First-principles data

compound, symmetry, case, functional, "magnetic ions' share of the states at the poorer edge of the gap by DMFT, taken as 0 if there is no gap or a wide band sets it [%]", electronic heat capacity coefficient by DMFT [mJ/(mol K²)]
Ti5AlSb2, "I4/mcm, no. 140", "double counting: fixed, kelvin: 600", PBEsol+DMFT at 600 K with a fixed double counting, 0.0, 17.6
CsNi3Se4, "P6/mmm, no. 191", "double counting: fixed, kelvin: 600", PBEsol+DMFT at 600 K with a fixed double counting, 0.0, 14.4
VSBr, "Pmmn, no. 59", "double counting: following, kelvin: 600", PBEsol+DMFT at 600 K, 0.0, 70.2
Ni2VGa, Fm-3m, "double counting: fixed, kelvin: 600", PBEsol+DMFT at 600 K with a fixed double counting, 0.0, 9.6